Simulation summary

tetragonal CeMgSi$_2$ (I4$_1$/amd) was studied in r2SCAN, where its minimum Si–Si interatomic distance equals 2.31 Å, its shortest Mg–Si bond length equals 2.77 Å and its shortest Ce–Si bond length equals 3.12 Å.
PdPtZn3Sn2 (P63/mmc) was studied in r2SCAN, where its orbital-resolved DOS at E$_F$ for Pd 4d (eV⁻¹ per Pd atom) equals 0.12, its orbital-resolved DOS at E$_F$ for Pt 5d (eV⁻¹ per Pt atom) equals 0.14, its orbital-resolved DOS at E$_F$ for Zn 3d (eV⁻¹ per Zn atom) equals 0.006, its orbital-resolved DOS at E$_F$ for Sn 5s (eV⁻¹ per Sn atom) equals 0.059 and its orbital-resolved DOS at E$_F$ for Sn 5p (eV⁻¹ per Sn atom) equals 0.34.
Within r2SCAN, orthorhombic ScHfRu (Amm2) is found to have a G-modulus of 68.2 GPa, a Young's modulus of 172 GPa, a Poisson's ratio (μ) of 0.26, a crystal density of 9.57 g/cm^3, a bulk modulus of 121 GPa and a universal elastic anisotropy (A$_U$) of 0.12.
tetragonal LuRu$_2$P$_2$ (I4/mmm) was studied in r2SCAN, where its V/N equals 15.1 Å3/atom.